## Hf4S2Se5Te (#156)
r²SCAN+D3(BJ) results
density of states within about 0.4 eV of the Fermi level: 0.136 states/eV per atom

## BeO(10-10) (P63mc) on a Pt(100) (Fm-3m) substrate
r²SCAN+rVV10 results
remark: an idealized interface; this method failed its lab check
inverse interface capacitance with relaxed ions: -1.0 m²/F
added equivalent oxide thickness with relaxed ions: -0.3 Å

## NiTi2P2 (#194)
r2SCAN results
states at the Fermi level per eV per atom of its element (Ti 3d): 0.63
states at the Fermi level per eV per atom of its element (Ni 3d): 0.16
states at the Fermi level per eV per atom of its element (P 3p): 0.021

## Rb2ZrBr5I (I4mm)
AM05 results
computed smallest direct gap: 2.355 eV

## amorphous InGeTe (atomic ratio In:Ge:Te = 9:22:69)
r²SCAN+rVV10 results
remark: a learned potential made the glass
density: 5.587 g/cm³
Young's modulus: 22.805 GPa
mean coordination: 2.813
mean bond length: 2.754 Å
formation energy: -0.022 eV/atom

## VMg2Y3S8 (#166)
r2SCAN results
mean Bader charge (Y): 2.04 e
mean Bader charge (Mg): 1.69 e
mean Bader charge (V): 1.60 e
mean Bader charge (S): -1.39 e

## MnAl (manganese aluminum) (#51), (102) facet
r2SCAN results
surface energy: 1.7 J/m²

## CoLaSi3 (#107)
r2SCAN results
interband ε2 (3 eV): 15
interband ε2 (5 eV): 11